Computed values

When trigonal BiPt₂Te in P3̄m1 is calculated with r²SCAN+rVV10, the field gradient Vzz (Bi) is 21.6 ×10²¹ V/m², the field gradient's asymmetry (Bi) is 0.00, the quadrupole coupling size (Bi) is 220 MHz, the highest NQR line (Bi) is 36.7 MHz, the field gradient Vzz (Te) is -22.0 ×10²¹ V/m² and the field gradient's asymmetry (Te) is 0.00.

We ran r²SCAN+rVV10 on monoclinic I₃OY₂ in C2/m and found that its field gradient Vzz (O) is 1.05 ×10²¹ V/m², its field gradient's asymmetry (O) is 0.98, its quadrupole coupling size (O) is 0.652 MHz and its highest NQR line (O) is 0.173 MHz.

We ran r2SCAN meta-GGA on Ca3Cu3Zn in Cmcm and found that its field gradient Vzz (Zn) is -3.77 ×10²¹ V/m², its field gradient's asymmetry (Zn) is 0.87, its quadrupole coupling size (Zn) is 11.1 MHz and its highest NQR line (Zn) is 3.01 MHz.

When LaCuMg2Se4 in Cmcm is calculated with r2SCAN meta-GGA, the field gradient Vzz (La) is -8.51 ×10²¹ V/m², the field gradient's asymmetry (La) is 0.34, the quadrupole coupling size (La) is 42.4 MHz, the highest NQR line (La) is 8.97 MHz, the field gradient Vzz (Cu) is 1.11 ×10²¹ V/m² and the field gradient's asymmetry (Cu) is 0.47.

We ran r²SCAN+U on monoclinic CuLi₄O₆Os in C2 and found that its field gradient Vzz (Cu) is -16.0 ×10²¹ V/m², its field gradient's asymmetry (Cu) is 0.02, its quadrupole coupling size (Cu) is 84.9 MHz and its highest NQR line (Cu) is 42.5 MHz.

We ran r2SCAN meta-GGA on orthorhombic AsMn₂Pd₅ in Pbam and found that its field gradient Vzz (Mn) is 1.40 ×10²¹ V/m², its field gradient's asymmetry (Mn) is 0.89, its quadrupole coupling size (Mn) is 11.2 MHz, its highest NQR line (Mn) is 3.00 MHz, its field gradient Vzz (As) is 4.86 ×10²¹ V/m² and its field gradient's asymmetry (As) is 0.04.

When monoclinic Au₂MgSn in Pm is calculated with r2SCAN meta-GGA, the field gradient Vzz (Mg) is 0.22 ×10²¹ V/m², the field gradient's asymmetry (Mg) is 0.70, the quadrupole coupling size (Mg) is 1.04 MHz, the highest NQR line (Mg) is 0.290 MHz, the field gradient Vzz (Sn) is 8.80 ×10²¹ V/m² and the field gradient's asymmetry (Sn) is 0.35.

When cubic Cl₆Cs₂HgSn in Fm3̄m is calculated with r²SCAN+rVV10, the field gradient Vzz (Cs) is 0.00 ×10²¹ V/m², the field gradient Vzz (Hg) is 0.00 ×10²¹ V/m², the field gradient Vzz (Sn) is 0.00 ×10²¹ V/m², the field gradient Vzz (Cl) is 13.2 ×10²¹ V/m², the field gradient's asymmetry (Cl) is 0.00 and the quadrupole coupling size (Cl) is 26.0 MHz.

When tetragonal BaCa₂LaPt in P4/mmm is calculated with r2SCAN meta-GGA, the field gradient Vzz (Ba) is 1.31 ×10²¹ V/m², the field gradient's asymmetry (Ba) is 0.00, the quadrupole coupling size (Ba) is 7.49 MHz, the highest NQR line (Ba) is 3.75 MHz, the field gradient Vzz (Ca) is -5.41 ×10²¹ V/m² and the field gradient's asymmetry (Ca) is 0.09.

When scheelite-type praseodymium arsenate is calculated with r2SCAN meta-GGA, the field gradient Vzz (As) is 3.33 ×10²¹ V/m², the field gradient's asymmetry (As) is 0.00, the quadrupole coupling size (As) is 25.0 MHz, the highest NQR line (As) is 12.5 MHz, the field gradient Vzz (O) is 13.4 ×10²¹ V/m² and the field gradient's asymmetry (O) is 0.21.

When rhombohedral Br₈HgLi₃Na₃ in R3̄m is calculated with r²SCAN+rVV10, the field gradient Vzz (Na) is -0.163 ×10²¹ V/m², the field gradient's asymmetry (Na) is 0.89, the quadrupole coupling size (Na) is 0.410 MHz, the highest NQR line (Na) is 0.230 MHz, the field gradient Vzz (Li) is -0.008 ×10²¹ V/m² and the field gradient's asymmetry (Li) is 0.04.

We ran r2SCAN meta-GGA on tetragonal CCoFe₂Mg in P4/mmm and found that its field gradient Vzz (Mg) is -0.33 ×10²¹ V/m², its field gradient's asymmetry (Mg) is 0.39, its quadrupole coupling size (Mg) is 1.58 MHz, its highest NQR line (Mg) is 0.461 MHz, its field gradient Vzz (Fe) is -9.46 ×10²¹ V/m² and its field gradient's asymmetry (Fe) is 0.10.

We ran r²SCAN+rVV10 on Tl4TeIF in P21/m and found that its field gradient Vzz (F) is -1.83 ×10²¹ V/m² and its field gradient's asymmetry (F) is 0.27.

We ran r²SCAN+rVV10 on monoclinic PtS₆Ta₂ in C2/m and found that its field gradient Vzz (Ta) is -14.3 ×10²¹ V/m², its field gradient's asymmetry (Ta) is 0.60, its quadrupole coupling size (Ta) is 1098 MHz and its highest NQR line (Ta) is 226 MHz.

We ran r²SCAN+U on triclinic AgO₆PuZn₂ in P1 and found that its field gradient Vzz (Ag) is 3.21 ×10²¹ V/m² and its field gradient's asymmetry (Ag) is 0.57.

When orthorhombic Al₃La₂Si₄ in Cmce is calculated with r2SCAN meta-GGA, the field gradient Vzz (La) is 1.80 ×10²¹ V/m², the field gradient's asymmetry (La) is 0.58, the quadrupole coupling size (La) is 8.97 MHz and the highest NQR line (La) is 1.85 MHz.